alpha-Al2O3 [R-3c], nitrogen-carbon pair (N_{O}–C_{O}) by HSE06 hybrid DFT => association energy (neutral pair from neutral constituents, positive if bound) 2.22 eV
baddeleyite-type HfO2, copper-calcium pair (Cu_{i}–Ca_{Hf}) by HSE06 hybrid DFT (remark: the host may rearrange around Ca_Hf(0)) => association energy (Fermi level at the host's own trapped hole's level, positive if bound) -0.12 eV, association energy (neutral pair from neutral constituents, positive if bound) 6.36 eV